Simulation summary

Calculations on AuPdZr4 in P4/mmm, No. 123 with DFT-PBEsol yield a conventional cell volume (6 atoms) of 119.8 Å³.

Calculations on AgAu2Sc2InO6 in C2/m with DFT-r2SCAN yield a cell volume V (24 atoms) of 339.6 Å³.

Calculations on Cu2Mg2Sr in C2/m, No. 12 with DFT-r2SCAN yield a cell volume V (Z = 2) of 229.9 Å³.

With DFT (LDA), we obtain for AlCuRu in F-43m, No. 216 a volume of the unit cell (Z = 4) of 171.8 Å³.